r2SCAN run on lanthanum nickel antimonide La2Ni8Sb [Amm2, No. 38] finished: average partial charge on lanthanum by Bader partitioning = 1.47 e, average partial charge on nickel by Bader partitioning = -0.33 e, average partial charge on antimony by Bader partitioning = -0.30 e
r²SCAN+rVV10 run on C16H15NO5 [P21, No. 4] finished: average partial charge on carbon by Bader partitioning = 0.37 e, average partial charge on hydrogen by Bader partitioning = 0.08 e, average partial charge on oxygen by Bader partitioning = -1.19 e, average partial charge on nitrogen by Bader partitioning = -1.27 e
r2SCAN run on Ti-Nb-Pd compound Ti2NbPd8 [C2/m, No. 12] finished: average partial charge on titanium by Bader partitioning = 1.55 e, average partial charge on niobium by Bader partitioning = 1.49 e, average partial charge on palladium by Bader partitioning = -0.57 e
r2SCAN run on Mn-Cu-Zn-Ga compound MnCuZnGa [F-43m, No. 216] finished: average partial charge on manganese by Bader partitioning = 0.46 e, average partial charge on copper by Bader partitioning = -0.21 e, average partial charge on zinc by Bader partitioning = -0.04 e, average partial charge on gallium by Bader partitioning = -0.21 e
r2SCAN run on La-Cu compound LaCu13 [Fm-3c, No. 226] finished: average partial charge on lanthanum by Bader partitioning = 1.66 e, average partial charge on copper by Bader partitioning = -0.13 e
r2SCAN run on YPd3Ga4 [P4/mmm] finished: average partial charge on yttrium by Bader partitioning = 1.81 e, average partial charge on palladium by Bader partitioning = -1.10 e, average partial charge on gallium by Bader partitioning = 0.37 e
r2SCAN run on RbNaPtP2 [Cmcm] finished: average partial charge on rubidium by Bader partitioning = 0.77 e, average partial charge on sodium by Bader partitioning = 0.84 e, average partial charge on platinum by Bader partitioning = -0.49 e, average partial charge on phosphorus by Bader partitioning = -0.56 e
r2SCAN run on Pt-Ag-Bi compound PtAgBi [F-43m, No. 216] finished: average partial charge on platinum by Bader partitioning = -0.77 e, average partial charge on silver by Bader partitioning = 0.11 e, average partial charge on bismuth by Bader partitioning = 0.67 e
r2SCAN run on strontium titanium iridium oxide Sr6TiIr2O12 [C2/m, No. 12] finished: average partial charge on strontium by Bader partitioning = 1.60 e, average partial charge on titanium by Bader partitioning = 2.29 e, average partial charge on iridium by Bader partitioning = 1.77 e, average partial charge on oxygen by Bader partitioning = -1.28 e
r2SCAN run on lead osmium oxide Pb2OsO6 [P21/c, No. 14] finished: average partial charge on lead by Bader partitioning = 1.63 e, average partial charge on osmium by Bader partitioning = 2.79 e, average partial charge on oxygen by Bader partitioning = -1.01 e
r²SCAN+rVV10 run on Ge1 Te3 Ti1 [Pnma, No. 62] finished: average partial charge on titanium by Bader partitioning = 1.50 e, average partial charge on germanium by Bader partitioning = 0.42 e, average partial charge on tellurium by Bader partitioning = -0.64 e
r2SCAN run on ordered Mg0.375Zn0.625 [Cmmm, No. 65] finished: average partial charge on magnesium by Bader partitioning = 1.54 e, average partial charge on zinc by Bader partitioning = -0.92 e
r2SCAN run on lanthanum oxide La2O3 [R-3, No. 148] finished: average partial charge on lanthanum by Bader partitioning = 2.10 e, average partial charge on oxygen by Bader partitioning = -1.40 e
r2SCAN run on Ti-Ta-Mn compound TiTaMn2 [P4/mmm, No. 123] finished: average partial charge on titanium by Bader partitioning = 1.25 e, average partial charge on tantalum by Bader partitioning = 0.52 e, average partial charge on manganese by Bader partitioning = -0.89 e
r2SCAN run on V-Cr-Ga compound VCr2Ga [Ama2, No. 40] finished: average partial charge on vanadium by Bader partitioning = 0.56 e, average partial charge on chromium by Bader partitioning = 0.17 e, average partial charge on gallium by Bader partitioning = -0.91 e
r²SCAN+rVV10 run on barium gadolinium copper selenide BaGdCuSe3 [Cmcm, No. 63] finished: average partial charge on barium by Bader partitioning = 1.45 e, average partial charge on gadolinium by Bader partitioning = 1.83 e, average partial charge on copper by Bader partitioning = 0.30 e, average partial charge on selenium by Bader partitioning = -1.19 e